Calculations on w-aluminum nitride with HSEsol yield an electron effective mass of 0.30 m_0.
With r²SCAN, we obtain for ZnAgF3 (No. 127) an electron effective mass of 0.44 m_0.
With r²SCAN+U, we obtain for AlFeLa2O6 (No. 148) an electron effective mass of 4.00 m_0.
Calculations on CsIF2 (No. 166) with SCAN yield an electron effective mass of 0.91 m_0.
Calculations on ordered Pb2ZnS1.5Te1.5 (No. 156) (at 3 GPa) with SOGGA yield an electron effective mass of 0.58 m_0.
Calculations on calcium hexafluoroarsenate (No. 115) with r²SCAN+rVV10 yield an electron effective mass of 0.85 m_0.
Calculations on Hg3BeS4 (No. 215) (at 0.5 GPa) with HSE06 yield an electron effective mass of 0.14 m_0.
With r²SCAN+U, we obtain for BaSn2VF8 (P-1) an electron effective mass of 0.79 m_0.
Calculations on TlPdH2Cl8 (P-1) with r²SCAN+rVV10 yield an electron effective mass of 9.70 m_0.
With AM05, we obtain for Al3Ga2BAs6 (No. 8) (+2.4% biaxial strain in the (010) plane) an electron effective mass of 0.12 m_0.
With r²SCAN+rVV10, we obtain for gamma-germanium telluride an electron effective mass of 0.15 m_0.
With r²SCAN+U+rVV10, we obtain for TiInK2I6 (No. 1) an electron effective mass of 10.00 m_0.
With r²SCAN+rVV10, we obtain for NbK2Br4Cl2 (No. 12) an electron effective mass of 2.10 m_0.
Calculations on TlRb2NO4 (No. 44) with r²SCAN+D3(BJ)-ATM yield an electron effective mass of 0.88 m_0.
With r²SCAN+rVV10, we obtain for NpI3Br (Cmcm) an electron effective mass of 13.00 m_0.
With r²SCAN+rVV10, we obtain for C13H9FO3 (No. 2) an electron effective mass of 5.70 m_0.
With r²SCAN+U, we obtain for Mn2MgSi4O12 (No. 5) an electron effective mass of 1.30 m_0.
Calculations on MnH2Se2O8 (P21/c) with r²SCAN+U yield an electron effective mass of 0.59 m_0.
Calculations on K3BS3O12 (No. 73) with r²SCAN yield an electron effective mass of 0.62 m_0.
With MS1, we obtain for ordered AlSb0.625As0.375 (No. 146) an electron effective mass of 0.07 m_0.
Calculations on ordered Cd0.6Hg0.4S0.8Te0.2 (No. 44) with r²SCAN (remark: doubtful: the gap is so narrow that the bands may be inverted) yield an electron effective mass of 0.06 m_0.
Calculations on AlNaP (No. 12) with r²SCAN yield an electron effective mass of 0.44 m_0.
Calculations on Zn5Cd2Te7 (No. 160) with PBEsol yield an electron effective mass of 0.08 m_0.
With r²SCAN, we obtain for CaKBO3 (No. 194) an electron effective mass of 0.56 m_0.
Calculations on ordered HfSn0.5Ge0.5O4 (No. 65) with LDA yield an electron effective mass of 0.33 m_0.
Calculations on PuBi2K3S6 (No. 12) with r²SCAN+rVV10 yield an electron effective mass of 13.00 m_0.
With LDA, we obtain for ordered YSc0.5In0.5N2 (No. 139) an electron effective mass of 0.14 m_0.
Calculations on NiTeO4 (No. 74) with r²SCAN+U yield an electron effective mass of 0.58 m_0.
With r²SCAN, we obtain for AlB2PAs2 (No. 44) an electron effective mass of 0.36 m_0.
Calculations on Sn2SiS2Se4 (No. 156) with HSE06+D3(BJ) yield an electron effective mass of 0.48 m_0.
Calculations on Li2ScNpSe4 (P2/m) with r²SCAN yield an electron effective mass of 0.48 m_0.
Calculations on CsK2Au3Bi2 (R-3m) with r²SCAN+rVV10 yield an electron effective mass of 0.21 m_0.